r2SCAN+rVV10 run on Ag3 Cl7 Np1 (Cm) finished: hole mass (at 9° from a) = 4.9 m_e, hole mass (along b) = 11 m_e, hole mass (at 9° from the normal to the ab plane) = 20 m_e
r2SCAN+rVV10 run on Cl1 H2 S1 Tl1 (Pmma) finished: hole mass (along a) = 0.37 m_e, hole mass (along b) = 0.45 m_e, hole mass (along c) = 2.1 m_e
r2SCAN run on Zr2Ir2SbAs (Pm) finished: hole mass (along b) = 0.49 m_e, hole mass (at 16° from the normal to the ab plane) = 0.58 m_e, hole mass (at 16° from a) = 0.70 m_e
r2SCAN run on Ca3 H2 Pb1 (Cmcm) finished: hole mass (along a) = 0.19 m_e, hole mass (along b) = 1.8 m_e, hole mass (along c) = 2.1 m_e
r2SCAN+rVV10 run on Rb2NpI4Br2 (C2/m) finished: hole mass (at 17° from the normal to the bc plane) = 1.3 m_e, hole mass (along b) = 1.5 m_e, hole mass (at 17° from c) = 5.9 m_e
r2SCAN run on Cl9 Na2 Nb3 (C2/m) finished: hole mass (along b) = 5.0 m_e, hole mass (at 4° from [101]) = 5.6 m_e, hole mass (at 5° from [10−1]) = 10 m_e
r2SCAN run on Ca1 Nb2 O9 Sr3 (P2₁/c) finished: hole mass (at 3° from the normal to the ab plane) = 8.0 m_e, hole mass (along b) = 11 m_e, hole mass (at 3° from a) = 38 m_e
r2SCAN+rVV10 run on C₅H₃NO₃S (Pna2₁) finished: hole mass (along c) = 3.2 m_e, hole mass (along b) = 13 m_e, hole mass (along a) = 18 m_e
r2SCAN+rVV10 run on AgHgS (C2/m) finished: hole mass (at 8° from a) = 0.47 m_e, hole mass (along b) = 0.98 m_e, hole mass (at 8° from the normal to the ab plane) = 1.6 m_e
r2SCAN+rVV10 run on K1 Pb1 S2 Tl1 (C2/m) finished: hole mass (along b) = 0.15 m_e, hole mass (at 3° from c) = 1.5 m_e, hole mass (at 3° from the normal to the bc plane) = 8.3 m_e
r2SCAN+rVV10 run on La1 Na3 Np2 Se6 (C2/m) finished: hole mass (along a) = 0.85 m_e, hole mass (along b) = 0.87 m_e, hole mass (normal to the ab plane) = 11 m_e
r2SCAN+rVV10 run on Np1 Rb2 Se4 Y1 (P2/m) finished: hole mass (along b) = 0.32 m_e, hole mass (at 18° from the normal to the bc plane) = 9.8 m_e, hole mass (at 18° from c) = 30 m_e
r2SCAN run on Mg1 O3 Pt1 (R3c) finished: hole mass (in the ab plane) = 2.7 m_e, hole mass (along c) = 1.2 m_e
r2SCAN+rVV10 run on Ag2HgSnS4 (I-42m) finished: hole mass (in the ab plane) = 0.76 m_e, hole mass (along c) = 0.79 m_e
r2SCAN+U+rVV10 run on K2Ag2NiCl6 (C2/m) finished: hole mass (at 5° from c) = 1.4 m_e, hole mass (at 5° from the normal to the bc plane) = 15 m_e, hole mass (along b) = 15 m_e
r2SCAN+rVV10 run on Au1 Br7 Rb2 (I4/mmm) finished: hole mass (in the ab plane) = 1.6 m_e, hole mass (along c) = 0.22 m_e